formula	symmetry	case	method	remark	result
NiCl2	P63mc	sheet, 1 layer	TASK	-	net moment 0.67 μB per atom
SrAsPN4	Cc	-	PET-MAD-S 1.6 (machine-learned potential)	-	shear modulus (Hill average) 63.12 GPa; Young's modulus (Hill average) 157.4 GPa; Poisson's ratio (Hill average) 0.247; longitudinal speed of sound in a polycrystal 6.503 km/s; transverse speed of sound in a polycrystal 3.772 km/s; elastic Debye temperature 525.4 K
LiFePtO4	Imma	-	r²SCAN+U	-	nearest neighbours (Li–O) 1.98 Å; nearest neighbours (Fe–O) 2.02 Å; nearest neighbours (Pt–O) 2.03 Å
YRu2IrC	P4/mmm	-	r²SCAN	-	electrons per atom (filled shells, Y 4d) 2.1; band centre from the Fermi level (filled shells, Y 4d) -2.85 eV; electrons per atom (filled shells, Ru 4d) 7.1; band centre from the Fermi level (filled shells, Ru 4d) -2.43 eV; electrons per atom (filled shells, Ir 5d) 7.7; band centre from the Fermi level (filled shells, Ir 5d) -3.41 eV
HfP2O7 (hafnium diphosphate)	P21/c	-	HSE	-	calculated least direct gap 7.31 eV; calculated band gap with spin-orbit coupling 7.28 eV
BiCdS2Br	C2/m	Pb on Bi's site, in the growth that favours it most	r²SCAN with HSE06 band edges	further charges may be stable	formation energy with Fermi level in mid gap 0.47 eV
HfOs2	P63/mmc	-	r²SCAN	-	permittivity at 633 nm (ε1) 0.42; permittivity at 633 nm (ε2) 35
MgYRh2Sn2	P-3m1	-	GGA-PBEsol	without LO-TO splitting	top optical phonon 284 cm⁻¹
BAl3AsSb3	P3m1	-	HSE	doubtful: it includes the strain energy of another functional's geometry	energy of formation 0.09 eV per atom
Rh4SiAs3	Pm	-	r²SCAN	-	electrons per atom (filled shells, As 4p) 3.3; band centre from the Fermi level (filled shells, As 4p) -4.89 eV
marcasite-type osmium diantimonide	-	-	HSE	-	calculated least direct gap 1.44 eV
MnSeS	R3m	-	r²SCAN+rVV10	-	field gradient Vzz (S) -2.11 ×10²¹ V/m²; field gradient's asymmetry (S) 0.07; quadrupole coupling size (S) 3.54 MHz; highest NQR line (S) 1.77 MHz
low quartz (silicon(IV) oxide)	-	pair made of the F interstitial and a F atom occupying an O lattice site (F_i–F_O)	HSE	-	metastable transition level above valence band (-1/-2) 5.96 eV; metastable transition level below conduction band (-1/-2) 1.83 eV
Al2AmSi2O8	P-3c1	-	r²SCAN	-	nearest neighbours (Si–O) 1.59 Å; nearest neighbours (Al–O) 1.70 Å; nearest neighbours (Am–O) 2.64 Å
FeVO4 (iron(III) vanadate)	Cmcm	-	r²SCAN+U and HSE06	-	electronic permittivity 4.74; ionic permittivity 9.75; refractive index 2.18; birefringence 0.056; reflectance below the gap 0.137; electronic polarisability 9.49 Å³ per formula unit
LiTlPu2O8	Cmmm	-	r²SCAN	-	distance to the next valence band of its spin 0.07 eV
CdCN3H6Br3 (guanidinium tribromocadmate)	C2/c	-	HSE	-	calculated least direct gap 4.55 eV; calculated band gap with spin-orbit coupling 4.45 eV
HfPd2NiGe2	P-4m2	-	GGA-PBEsol	-	density of states within about 0.2 eV of the Fermi level 0.630 states/eV per atom
Ca4Zr3TaN8	R-3m	P atom occupying a N lattice site (P_N) (next to 3 Ca and 3 Zr), 1 of 16 replaced	r²SCAN	-	lattice constant a 6.609 Å; lattice constant c 16.98 Å; mean distance from the doped site to its 6 nearest neighbours 2.516 Å; change in volume per atom 3.701 %
Ti3TaGa2C2	P3m1	-	r²SCAN	-	field gradient Vzz (Ta) 7.31 ×10²¹ V/m²; field gradient's asymmetry (Ta) 0.00; quadrupole coupling size (Ta) 561 MHz; highest NQR line (Ta) 120 MHz
ZrTaCo2Ir2Zn2	P-4m2	-	r²SCAN	-	colour CIELAB (L*) 75; colour CIELAB (a*) -3; colour CIELAB (b*) 3; colour CIELAB (C*) 4
BaRuIrAs2	I-4m2	-	r²SCAN	-	nearest neighbours (Ir–As) 2.43 Å; nearest neighbours (Ru–As) 2.43 Å; nearest neighbours (Ba–As) 3.47 Å
Y5Ni2As	I4/mcm	-	r²SCAN	-	interband ε2 (3 eV) 10; interband ε2 (5 eV) 7.9
BiIn5S2Te7	Cm	-	LDA	doubtful: it includes the strain energy of another functional's geometry	energy of formation -0.24 eV per atom
Cu3Ag2In8	Cmmm	-	r²SCAN	-	absorption of a small sphere in water (400 to 700 nm) 8.2 μm²/μm³; absorption of a small sphere in water (700 to 1350 nm) 2.3 μm²/μm³
Sr3Sc2Ge3O12 garnet	-	-	MPB, on r²SCAN with the gap of HSE06	-	shortest wavelength at which a waveguide's dispersion is anomalous 604 nm
BaCuIn6	P4/mmm	-	r²SCAN	-	interband ε2 (0.5 eV) 101; interband ε2 (0.75 eV) 42; interband ε2 (1 eV) 38; interband ε2 (1.25 eV) 29; interband ε2 (1.5 eV) 25; interband ε2 (2 eV) 25
CuTi3S6	P-31m	-	r²SCAN	-	bulk modulus 71 GPa
Nd2OsO5	I4/m	-	r²SCAN	-	distance to the next valence band of its spin 0.87 eV
YCoRh2B	P4/mmm	-	r²SCAN	-	field gradient Vzz (Rh) -5.97 ×10²¹ V/m²; field gradient's asymmetry (Rh) 0.08; field gradient Vzz (B) -0.04 ×10²¹ V/m²; field gradient's asymmetry (B) 0.00; quadrupole coupling size (B) 0.041 MHz; highest NQR line (B) 0.020 MHz
CaMg5Se6	C2/m	external pressure of 2 GPa	r²SCAN	-	lowest optical phonon at the zone centre (negative if imaginary) 101.3 cm⁻¹; mean electronic relative permittivity 5.704; long-wavelength refractive index (mean over directions) 2.388
Ca3WO6(10-1) on an AlInAs2(112) [zincblende (110)] substrate	-	-	r²SCAN+rVV10 with HSE06 band edges	-	valence offset (film less substrate) -3.18 eV; conduction offset (film less substrate) 0.0457 eV